Simulation summary

DFT (r2SCAN) gives InAu<sub>2</sub>Al (space group P4/mmm) a unit-cell volume of 73.36 Å³ and a number of formula units Z of 1.

DFT (r2SCAN) gives LiNbO3-type ZnSnO<sub>3</sub> a unit-cell volume (hexagonal axes, 30 atoms) of 337.2 Å³.

r2SCAN+U predicts that CdNiF<sub>5</sub> (space group C2/c) has a unit-cell volume (28 atoms) of 371.0 Å³ and a volume per atom of 13.25 Å³.

PET-OMat-S (machine-learned potential) gives In<sub>2</sub>Ga<sub>2</sub>P<sub>3</sub>Sb (space group Amm2) a unit-cell volume of 413.2 Å³ and a number of atoms in the cell of 16.

MACE-MPA-0 (machine-learned potential) predicts that Pt3PdGe2Si2 (space group Pm) has a unit-cell volume (8 atoms) of 126.9 Å³.

DFT (PBEsol) gives Pb5CdS6 (space group C2/m) a unit-cell volume of 592.9 Å³ and a number of atoms in the cell of 24.

PET-MAD-S 1.6 (machine-learned potential) predicts that Al<sub>3</sub>GaAs<sub>4</sub> (space group R3m) has a unit-cell volume (hexagonal axes, 24 atoms) of 549.4 Å³.

DFT (PBEsol) gives TiV2Mo (space group Immm) a unit-cell volume of 114.5 Å³, a number of formula units Z of 2 and a volume per atom of 14.31 Å³.

PET-MAD-S 1.6 (machine-learned potential) gives orthorhombic TiNiSi (space group Pnma) a unit-cell volume (12 atoms) of 156.1 Å³.

MS-B86bl predicts that PdIn (space group R-3m) has a unit-cell volume (hexagonal axes) of 104.5 Å³ and a number of formula units Z of 3.

GFN1-xTB (tight binding) predicts that In2GaP3 (space group P3m1) has a unit-cell volume of 299.3 Å³ and a number of atoms in the cell of 12.

BLYP gives HoAu<sub>3</sub> (space group Pmmn) a unit-cell volume (8 atoms) of 172.6 Å³ and a volume per atom of 21.58 Å³.